First-principles data

Crystal	Symmetry	Functional	Result
Cu$_5$PSe$_4$Cl$_2$	#38	r2SCAN	volume of the unit cell (Z = 2) 463.4 Å³
VAu3	Pm-3m	r2SCAN+rVV10	volume of the unit cell 67.32 Å³; number of atoms in the cell 4; volume per atom 16.83 Å³
SbO2	Pna21	r2SCAN	volume of the unit cell 314.2 Å³; number of atoms in the cell 24
Co$_6$Pd	#12	MEAM (force field)	volume of the unit cell (14 atoms) 164.2 Å³